First-principles data

[rigid-ion Morse (force field)] LiNbO3-type ZnTiO3 (R3c): unit-cell volume (hexagonal axes, 30 atoms) = 303.5 Å³
[r²SCAN] LiGdS₂ (R3̄m, #166): unit-cell volume (hexagonal axes) = 249.4 Å³, number of atoms in the cell = 12, volume per atom = 20.79 Å³
[PBEsol] FeNiAs (P4/nmm, #129): cell volume = 73.14 Å³, number of atoms in the cell = 6, volume per atom = 12.19 Å³
[r²SCAN] La₂RhPd₂ (Amm2, #38): unit cell volume = 227.3 Å³, number of atoms in the cell = 10
[r²SCAN] HfB₂O₅ (P1̄, #2): volume of the conventional unit cell (16 atoms) = 168.0 Å³
[PET-OMat-S (machine-learned potential)] Ru₂TiNiAl₄ (P4mm, #99): volume of the unit cell (Z = 1) = 111.6 Å³
[r²SCAN] Mo₅HgB₄ (Pmmm, #47): unit cell volume = 119.9 Å³, number of atoms in the cell = 10
[r²SCAN] HfNi₃B₂ (P6₂22, #180): unit cell volume (18 atoms) = 182.9 Å³